Computed values

Task: estimate the r²SCAN+rVV10 result for amorphous In₂O₃-Ga₂O₃-ZnO (31.5 mol% In₂O₃ and 26 mol% Ga₂O₃, balance ZnO) (remark: a learned potential made the glass).
Answer: dens. 6.00 g cm⁻³

Q: What does DFT-PBEsol give for Cd₆Se₃TeS₂ in P31m, #157?
A: The compression modulus is 53 GPa.

Task: estimate the r²SCAN+rVV10 result for BaAg2C2O6 in P-3 (on the lattice of PbAg2C2O6).
Answer: computed energy gap 2.84 eV

Q: What does a learned potential, harmonic, on a structure that the potential relaxed and DFT didn't give for Ta₂IrB₂ in P4/mbm, #127?
A: The minimum optical mode frequency at Γ from a machine-learning force field (MLFF, imaginary modes negative) is 133 1/cm, the ω_max(Γ) (MLIP, no LO-TO splitting) is 641 1/cm, the lowest phonon frequency at cell-doubling wavevectors from a machine-learning potential (negative if imaginary) is 86 1/cm, the MLIP minimum phonon frequency ω_min (negative if imaginary, otherwise 0) is 0 1/cm, the highest phonon frequency from a machine-learned interatomic potential is 641 1/cm and the average phonon frequency from a machine-learning interatomic potential is 309 1/cm.

Q: What does DFT-r2SCAN give for LaPd₂AsP in P4/nmm, #129?
A: The reflection dip wavelength λ_dip is 630 nm and the R at the reflectance dip is 40 %.

Q: What does rev-vdW-DF2 give for TlTeS in P1?
A: The aggregate shear-wave velocity VS is 1.301 km s⁻¹ and the ΘD (elastic) is 137.4 K.

Q: What does DFT-r2SCAN give for In(SO₄)(OH) in C2/c, #15?
A: The E_hull is 0.0 meV/atom, the cohesion energy is 4.29 eV atom⁻¹ and the mass per unit volume is 3.96 g cm⁻³.

Task: estimate the DFT-HSE06 result for Cr₂Co in Fd-3m, #227 (under biaxial strain of -1.5% in the (111) plane) (remark: without LO-TO splitting).
Answer: highest phonon wavenumber at q = 0 (without LO–TO splitting) 326 1/cm